{"compound": "Be₂STe", "space_group": "I4̄2d", "method": "DFT-r2SCAN", "Kurtz–Perry effective second-harmonic generation coefficient d_KP [pm/V]": 2.90, "maximum SHG coefficient d for parallel pump and harmonic polarizations [pm/V]": 3.97, "Miller δ [pm/V]": 0.021}
{"compound": "F₂IO₂Rb", "space_group": "Pca2₁", "method": "DFT-r2SCAN", "Kurtz–Perry effective second-harmonic generation coefficient d_KP [pm/V]": 2.38, "maximum SHG coefficient d for parallel pump and harmonic polarizations [pm/V]": 5.21, "Miller δ [pm/V]": 0.631}
{"compound": "Li3GaSiO5", "space_group": "Pna21", "method": "DFT-r2SCAN", "Kurtz–Perry effective second-harmonic generation coefficient d_KP [pm/V]": 0.28, "maximum SHG coefficient d for parallel pump and harmonic polarizations [pm/V]": 0.60, "Miller δ [pm/V]": 0.051}
{"compound": "Ba4SnTe5", "space_group": "I4", "method": "DFT-r2SCAN", "Kurtz–Perry effective second-harmonic generation coefficient d_KP [pm/V]": 21.5, "maximum SHG coefficient d for parallel pump and harmonic polarizations [pm/V]": 40.5, "Miller δ [pm/V]": 0.123}